DFT results

1. AgTeSe3 (C2/m): r²SCAN+rVV10 volume 25.4 Å^3/atom
2. BaNi3 (R-3m): PBEsol formation energy per atom -0.01 eV/atom
3. C5H16Cl2MgO9P2 (P-1): r²SCAN+rVV10 shifted to the HSE06 gap direct optical absorption onset E_onset at 1 μm⁻¹ 6.66 eV, computed offset of the absorption onset above the band gap 0.40 eV, direct optical absorption onset E_onset at 10 μm⁻¹ 7.32 eV, direct contribution to the absorption coefficient at 589 nm 0.00 per μm, ideal solar cell efficiency for a 0.5 μm thick absorber with direct absorption only 0.0 %
4. MgSO4 (I-4), +1% uniaxial strain along [001]: PBEsol computed band gap Eg 5.65 eV
5. olivine-type Er2ZnS4: r2SCAN strongest IR peak position 203 cm⁻¹, integrated IR intensity (strongest peak) 646 km/mol, sum of IR intensities 3019 km/mol, highest polar longitudinal optical phonon frequency 370 cm⁻¹
6. BaPd6Sn4 (P-6m2): r2SCAN L* 75, colour parameter a* 0.00, CIELAB b* (+ yellow, − blue) -1, chroma C* 1
7. NiMnFeS3 (P2_1/m), at 300 kelvin: r²SCAN+rVV10 median group velocity of heat-carrying phonons along the direction of highest thermal conductivity 2.5 km/s, median τ of heat-carrying phonons along the κ_max direction 22 ps
8. Cs2SrCdCl6 (Fm-3m): LDA ε∞ (isotropic average) 2.979, orientationally averaged refractive index in the long-wavelength limit 1.726, optical anisotropy Δn (ne − no) 0.000
9. B3Al4P3As4 (R3m): r2SCAN lowest ω_opt(Γ) (< 0 if imaginary) 50.95 cm⁻¹, average κL at room temperature 27.19 W/m-K, lattice thermal conductivity perpendicular to the c axis at room temperature 32.85 W/m-K, c-axis κ_lat at room temperature 15.86 W/m-K, direction-averaged lattice contribution to the thermal conductivity at room temperature with every element isotopically pure 27.39 W/m-K
10. SrSbO3 (R3): MACE-MPA-0+D3(BJ) (machine-learned potential) volume 15.6 Å^3/atom
11. TaCrSi (P-62m): r2SCAN Fermi-level density of states 0.46 per eV per atom
12. Sr3CaCuAgSb2 (Pmm2), m/n superlattice, m = 1, n = 1: r2SCAN formation energy per atom -0.71 eV/atom
13. Ba2AlTaO6 (P4/mmm): PET-OMAD-S (machine-learned potential) elastic modulus C44 119.9 GPa, ν (Hill average) 0.225, longitudinal acoustic velocity (polycrystalline average) 6.424 km/s, aggregate shear-wave velocity VS 3.829 km/s, elastic-constant Debye temperature TD 540.5 K
14. MgLi2GeSe4 (I-42m): r2SCAN crystal density 3.694 g/cm3, mean nearest-neighbor separation 2.435 angstrom, unit-cell edge length a 5.726 angstrom, length of lattice vector c 11.70 angstrom, mean bond length between the Li site and its 4 nearest neighbours 2.516 angstrom [experimental value: MgLi2GeSe4 (orthorhombic): density = 3.686 g/cm³ (single crystal, 153 K, calculated from X-ray cell)]
15. RbLiCrTe3 (P21/m): r²SCAN+rVV10 absolute local spin moment on Cr including SOC 3.07 μB, absolute local spin moment on Te including SOC 0.14 μB, total spin moment (SOC included) 2.59 μB per formula unit
16. amorphous As27Te73: a learned potential density (d) 5.609 g/cm3, number density n 29.792 atoms/nm³, MCN 2.554